Calculated properties

formula, symmetry, case, theory, remark, result, experimental value
lead(II) chromate, "P2₁/c, no. 14", -, vdW-DF2, -, calculated band gap 1.90 eV, band gap = 2.3 eV
molybdenum ditelluride monolayer on a CuZn(110) electrode, -, -, r2SCAN+rVV10, -, unrelaxed separation energy per unit area 0.680 J m⁻²; sheet-to-surface distance 2.72 angstrom; work function Φ of the contact 4.82 eV; E_vac(with sheet) − E_vac(without sheet) -0.633 eV, -
TiTa4Fe5, P4/mmm, -, mBEEF, doubtful, D(E) averaged from about 0.2 eV below to about 0.2 eV above E_F 0.618 states/eV per atom; spin polarization around the Fermi energy 56.64 %; largest local spin magnetic moment μ_spin 1.485 Bohr magnetons, -
HfZrTiIn intermetallic, "Pmmm, no. 47", -, optB88-vdW, doubtful: it includes the strain energy of another functional's geometry, enthalpy of mixing ΔH_mix from the P4/mmm end members HfTi₂In and HfZr₂In 9.925 meV atom⁻¹, -
VFeNiSi, F-43m, -, r2SCAN, -, Bader partial charge averaged over V sites 1.04 e; Bader partial charge averaged over Fe sites -0.31 e; Bader partial charge averaged over Ni sites -0.52 e; Bader partial charge averaged over Si sites -0.21 e, -
Ba2ErNpS6, P21/c, -, r2SCAN+rVV10, -, S 3p PDOS per atom integrated over occupied states 4.8; mean energy of the filled sulfur 3p states measured from the valence band edge -1.84 eV, -
"silicon(110) contacted by Gd₃Si₅, with segregated Sr", -, -, r2SCAN, -, interfacial energy γ 0.595 J m⁻², -
Sr₂SnGe₃(PO₄)₆, "Cm, no. 8", -, r2SCANh, -, net spin moment 0.00 μB per atom, -
Y2FeSi4, Amm2, -, r2SCAN, -, worst-axis resistivity scaling figure of merit ρ_0 × λ 50.2 ×10⁻¹⁶ Ω m², -
FeScSe₃ (iron scandium selenide), "Ibam, no. 72", -, r2SCAN+rVV10, -, calculated smallest valence-to-conduction band separation at the same k-point 1.10 eV, -
InGaN₂(010) [wurtzite (10-10)] with a FeAl₆(001) overlayer, -, -, r2SCAN+rVV10, this method failed a lab check: work of separation, interface separation energy 2.47 J m⁻², -
CaO2, Immm, electrons, r2SCAN + spin-orbit coupling, -, Seebeck coefficient S at T = 900 K and doping concentration 1e+18 cm⁻³ -724 uV/K; Seebeck coefficient S at T = 900 K and doping concentration 1e+19 cm⁻³ -526 uV/K; Seebeck coefficient S at T = 900 K and doping concentration 1e+20 cm⁻³ -330 uV/K; Seebeck coefficient S at T = 900 K and doping concentration 1e+21 cm⁻³ -147 uV/K, -